Simulation summary

With AMSET without the carriers' screening of phonons (r2SCAN's bands fitted to HSE06's, with spin-orbit coupling), we obtain for stannite HgCu2SiTe4 (space group I-42m, tetragonal) (temperature: 600, bands: hse06, carriers: holes, doping: 19) a μh (AMSET, 600 K) of 69 cm² V⁻¹ s⁻¹, an AMSET hole mobility along the second-best axis at 600 K of 65 cm² V⁻¹ s⁻¹, a Fröhlich scattering fraction for holes in the impurity-free crystal at 600 K of 92 %, a Fröhlich scattering rate for holes in the pristine material at 600 K of 50.9 per ps, an AMSET carrier mobility at a p-type doping level of 10¹⁹ cm⁻³ and T = 600 K of 58 cm² V⁻¹ s⁻¹ and an AMSET electrical conductivity at 600 K for a hole concentration of 10¹⁹ cm⁻³ of 92 S/cm.
Calculations on Sr4BiAsO (space group I4mm) with AMSET without the carriers' screening of phonons (r2SCAN's bands fitted to HSE06's, with spin-orbit coupling) yield a μh (AMSET, 600 K) of 18 cm² V⁻¹ s⁻¹, a p-type PF_max (AMSET, 600 K) of 4.0 μW/(cm K²), an AMSET-predicted Seebeck coefficient α at nh = 10¹⁹ cm⁻³ and T = 600 K of 312 μV K⁻¹, a peak p-type ZT at 600 K with an assumed lattice thermal conductivity of 0.21, an AMSET hole mobility along the second-best axis at 600 K of 26 cm² V⁻¹ s⁻¹ and a Fröhlich scattering rate for holes in the pristine material at 600 K of 238.5 per ps.
With AMSET without the carriers' screening of phonons (r2SCAN's bands fitted to HSE06's, with spin-orbit coupling), we obtain for Zn2TeS (space group Cm, monoclinic) a μh (AMSET, 600 K) of 20 cm² V⁻¹ s⁻¹, a p-type PF_max (AMSET, 600 K) of 11.2 μW/(cm K²), an AMSET-predicted Seebeck coefficient α at nh = 10¹⁹ cm⁻³ and T = 600 K of 394 μV K⁻¹, a peak p-type ZT at 600 K with an assumed lattice thermal conductivity of 0.49, an AMSET hole mobility along the second-best axis at 600 K of 7 cm² V⁻¹ s⁻¹ and a Fröhlich scattering rate for holes in the pristine material at 600 K of 154.4 per ps.
With AMSET without the carriers' screening of phonons (r2SCAN's bands fitted to HSE06's, with spin-orbit coupling), we obtain for β-GaLiO2 a μh (AMSET, 600 K) of 2 cm² V⁻¹ s⁻¹, a p-type PF_max (AMSET, 600 K) of 3.5 μW/(cm K²), an AMSET-predicted Seebeck coefficient α at nh = 10¹⁹ cm⁻³ and T = 600 K of 499 μV K⁻¹, a peak p-type ZT at 600 K with an assumed lattice thermal conductivity of 0.19, an AMSET hole mobility along the second-best axis at 600 K of 1 cm² V⁻¹ s⁻¹ and a Fröhlich scattering rate for holes in the pristine material at 600 K of 370.8 per ps.
With AMSET without the carriers' screening of phonons (r2SCAN's bands fitted to HSE06's, with spin-orbit coupling), we obtain for chalcopyrite GaCuTe2 (space group I-42d, tetragonal) a μh (AMSET, 600 K) of 113 cm² V⁻¹ s⁻¹, a p-type PF_max (AMSET, 600 K) of 29.3 μW/(cm K²), an AMSET-predicted Seebeck coefficient α at nh = 10¹⁹ cm⁻³ and T = 600 K of 346 μV K⁻¹, a peak p-type ZT at 600 K with an assumed lattice thermal conductivity of 0.97, an AMSET hole mobility along the second-best axis at 600 K of 111 cm² V⁻¹ s⁻¹ and a Fröhlich scattering rate for holes in the pristine material at 600 K of 31.4 per ps.
Calculations on SnMgK2Te4 (space group I-42m, tetragonal) with AMSET without the carriers' screening of phonons (r2SCAN's bands fitted to HSE06's, with spin-orbit coupling) yield a μh (AMSET, 600 K) of 7 cm² V⁻¹ s⁻¹, a p-type PF_max (AMSET, 600 K) of 9.3 μW/(cm K²), an AMSET-predicted Seebeck coefficient α at nh = 10¹⁹ cm⁻³ and T = 600 K of 469 μV K⁻¹, a peak p-type ZT at 600 K with an assumed lattice thermal conductivity of 0.44, an AMSET hole mobility along the second-best axis at 600 K of 7 cm² V⁻¹ s⁻¹ and a Fröhlich scattering rate for holes in the pristine material at 600 K of 224.1 per ps.